We ran r2SCAN+U on VGa₂Cu₃O₆ (Cmcm) and found that its frequency of the highest optical mode at q = 0 neglecting LO–TO splitting is 759 cm⁻¹, its IR intensity ratio I_max/ΣI is 30 %, its integrated intensity of the strongest infrared band is 1986 km/mol per formula unit, its ΣI_IR/V (all modes) is 50.01 km/mol per Å³ and its position of the strongest IR band is 413 cm⁻¹. When TaMgN₂ (I4₁/amd) is calculated with r2SCAN meta-GGA, the frequency of the highest optical mode at q = 0 neglecting LO–TO splitting is 592 cm⁻¹, the lowest optical phonon frequency is 98 cm⁻¹ and the RMS phonon frequency is 422 cm⁻¹. We ran r2SCAN+rVV10 on InAgGeS₄ (I4̄) and found that its frequency of the highest optical mode at q = 0 neglecting LO–TO splitting is 386 cm⁻¹, its IR intensity ratio I_max/ΣI is 29 %, its integrated intensity of the strongest infrared band is 542 km/mol per formula unit and its ΣI_IR/V (all modes) is 11.77 km/mol per Å³.